DFT results

DFT-r2SCAN run on chalcopyrite ZnSnP2 (I-42d), at 600 K finished: force from third-order IFCs as % of that from second-order IFCs at classical thermal displacements = 24, percent of heat-carrying phonon scattering due to four-phonon processes = 27, 100 × κ_C/(κ_P + κ_C) = 1
PBEsol+U run on scheelite-type YVO4 (No. 88), Ru atom occupying a vanadium lattice site, 1 in 4 finished: total spin moment m_s of the cell = 1 Bohr magnetons, maximum atom-resolved spin moment = 0.564 Bohr magnetons
r2SCAN+rVV10 run on MgGa2SnAs4 (No. 121) finished: ΔE_f = -0.40 eV per atom
r2SCAN+rVV10 run on NaBa2O (No. 67) finished: N(E_F) = 0.49 per eV per atom
DFT-r2SCAN run on LaY3Au4 (No. 166) finished: N(E_F) = 0.52 per eV per atom
DFT-r2SCAN run on Zr6Al2O (No. 225), (111) face finished: work function = 4.12 eV
DFT-r2SCAN run on TiMoSi4 (No. 12) finished: density = 5.177 g/cm^3, mean NN distance = 2.614 Å, cell parameter a = 8.606 Å, unit cell dimension b = 3.168 Å, c = 6.505 Å, interaxial angle β in the conventional cell = 112.1 deg
r2SCAN+U run on LiInUBr6 (No. 163) finished: m*_DOS (electrons) = 12 m₀, effective density of states in the conduction band at 300 K = 1.1e+21 per cm³, separation between the lowest conduction band and the next one of the same spin = 0.00 eV, energy separation to the opposite-spin conduction band minimum = 1.04 eV, hole effective mass = 0.82 m₀, hole DOS mass m_dh = 0.49 m₀
DFT-r2SCAN run on Si(SeO3)2 (No. 14), at 300 K finished: cutoff frequency for 50% of the phonon heat transport in 100 nm grains = 90 cm^-1, cutoff frequency for 90% of the phonon heat transport in 100 nm grains = 287 cm^-1
HSE06+D3 run on CuAs11S12Br12 (No. 1) finished: ΔE_f = -0.25 eV per atom
DFT-PBEsol run on Ti2O2N (No. 12), wavelength: 555, thickness: 200 finished: a* = 2, CIELAB b* = 1, C* (CIE L*C*h) = 2, solar absorptance α_s (flat surface) = 63 %, light transmittance τ_v of a layer of thickness 200 nm under daylight illumination = 2 %, spectral bandwidth of optical hyperbolicity = 0.20 eV
DFT-r2SCAN run on TiNbB2 (No. 63) finished: magnetization M = 0.00 Bohr magnetons per atom